r2SCAN meta-GGA run on Sn3W(PO4)6 (R3) finished: mean Bader charge (Sn) = 2.81 e, mean Bader charge (W) = 3.28 e, mean Bader charge (P) = 3.92 e, mean Bader charge (O) = -1.47 e
r2SCAN meta-GGA run on BaTiIr (P4/nmm) finished: mean Bader charge (Ba) = 1.04 e, mean Bader charge (Ti) = 1.36 e, mean Bader charge (Ir) = -2.40 e